Compound & Space group & Theory & Result \\
\hline
lanthanum fluorosulfide (LaSF) & P-6m2 & AM05 & cell volume (3 atoms) 58.41 Å³; volume per atom 19.47 Å³ \\
Cu2As & P4/nmm & PET-OMat-S (machine-learned potential) & cell volume (Z = 2) 85.90 Å³; volume per atom 14.32 Å³ \\
MgTaCo4Ga2 & P4/mmm & SevenNet-0 (machine-learned potential) & cell volume 102.5 Å³; number of atoms in the cell 8; volume per atom 12.81 Å³ \\
Pb6CdSnSe8 & P2/m & r²SCAN & cell volume (Z = 1) 454.0 Å³ \\
Hf3Nb2WN6 & Cmmm & GGA-PBEsol & cell volume (Z = 2) 259.4 Å³ \\
Na3CuF6 & R-3 & r²SCAN+U+rVV10 & cell volume (hexagonal axes, 60 atoms) 760.8 Å³ \\
Cs4PbSBr4 & Pmm2 & r²SCAN+rVV10 & cell volume 727.0 Å³; number of formula units Z 2; volume per atom 36.35 Å³ \\
Y2ErAuZn2 & P-3m1 & PET-OMat-S (machine-learned potential) & cell volume (Z = 1) 136.7 Å³ \\